According to DFT (r2SCAN), KLaO2 (P63/mmc) has a formation energy per atom of -2.74 eV/atom.